At the r²SCAN with HSE06 band edges level, a Zr_Sc center in Ni2O7Sc2 [Fd-3m, No. 227] (remark: further charges may be stable) shows an E(+/0) - E_VBM of 1.97 eV and an E_CBM - E(+/0) of 0.03 eV. According to DD-RSH-CAM, a Li_Zn center in In2Se6Zn3 [R3, No. 146] (remark: further charges may be stable) has an E(0/-) - E_VBM of 0.63 eV and an E_CBM - E(0/-) of 1.68 eV. According to HSE06 hybrid DFT, a N_O center in cubic double perovskite Ba2MgO6W has an E(0/-) - E_VBM of 1.57 eV and an E_CBM - E(0/-) of 2.75 eV. According to DD-RSH-CAM, an Al_Zn center in As2MgO8Zn2 [P2_1/c, No. 14] has an E(+/-) - E_VBM of 6.44 eV and an E_CBM - E(+/-) of 0.96 eV. According to r²SCAN with HSE06 band edges, a V_Zr center in CuNaS3Zr [Cmcm, No. 63] has an E(3-/4-) - E_VBM of 0.76 eV and an E_CBM - E(3-/4-) of 0.65 eV. According to DD-RSH-CAM, a Sb_Ge center in GeO4Sn [I4_1md, No. 109] has an E(+/0) - E_VBM of 4.35 eV and an E_CBM - E(+/0) of 0.01 eV. According to r²SCAN with HSE06 band edges, interstitial Ti in normal spinel Mg2TiO4 [Fd-3m] has an E(4+/3+) - E_VBM of 2.75 eV, an E_CBM - E(4+/3+) of 3.55 eV, an E(3+/2+) - E_VBM of 3.06 eV, an E_CBM - E(3+/2+) of 3.24 eV, an E(2+/+) - E_VBM of 4.46 eV and an E_CBM - E(2+/+) of 1.84 eV. At the DD-RSH-CAM level, Ba vacancy in BaGeOF4 [Pbcm] shows an E(2+/-) - E_VBM of 2.91 eV, an E_CBM - E(2+/-) of 6.39 eV, an E(-/2-) - E_VBM of 3.65 eV and an E_CBM - E(-/2-) of 5.65 eV. According to HSE06 hybrid DFT, Li on Ca's site in Ca2ZnN2 [I4/mmm] has an E(0/-) - E_VBM of 0.07 eV and an E_CBM - E(0/-) of 1.57 eV. According to HSE06 hybrid DFT, an O_i center in wolframite-type MgO4W [P2/c, No. 13] has an E(2+/+) - E_VBM of 0.85 eV, an E_CBM - E(2+/+) of 3.99 eV, an E(+/0) - E_VBM of 1.44 eV, an E_CBM - E(+/0) of 3.41 eV, an E(0/2-) - E_VBM of 3.46 eV and an E_CBM - E(0/2-) of 1.39 eV. At the r²SCAN with HSE06 band edges level, a V_F center in F5SrY [C2/c, No. 15] (Wyckoff position 8f (0.24, 0.46, 0.6)) (remark: further charges may be stable) shows an E(+/0) - E_VBM of 7.41 eV, an E_CBM - E(+/0) of 2.08 eV, an E(0/-) - E_VBM of 8.28 eV and an E_CBM - E(0/-) of 1.21 eV. At the HSE06 hybrid DFT level, Sn on Si's site in alpha-quartz SiO2 [P3221] shows an E(0/-) - E_VBM of 6.23 eV and an E_CBM - E(0/-) of 1.56 eV. According to HSE06 hybrid DFT, a Mg_Cu center in CuInTe2 [I-42d, No. 122] (remark: further charges may be stable) has an E(+/0) - E_VBM of 1.02 eV and an E_CBM - E(+/0) of 0.00 eV. At the HSE06 hybrid DFT level, a Zr_La center in rhombohedral AlLaO3 [R-3c, No. 167] shows an E(+/0) - E_VBM of 4.52 eV, an E_CBM - E(+/0) of 0.92 eV, an E(0/-) - E_VBM of 5.40 eV and an E_CBM - E(0/-) of 0.03 eV. According to HSE06 hybrid DFT, interstitial H in Sc2TeSe2 [Immm] has an E(+/-) - E_VBM of 1.15 eV and an E_CBM - E(+/-) of 0.19 eV. At the r²SCAN+rVV10 with HSE06 band edges level, a Zn_i center in BeTe4Zn3 [P-43m, No. 215] (remark: further charges may be stable) shows an E(2+/+) - E_VBM of 1.06 eV, an E_CBM - E(2+/+) of 1.71 eV, an E(+/0) - E_VBM of 1.34 eV, an E_CBM - E(+/0) of 1.44 eV, an E(0/2-) - E_VBM of 2.52 eV and an E_CBM - E(0/2-) of 0.26 eV.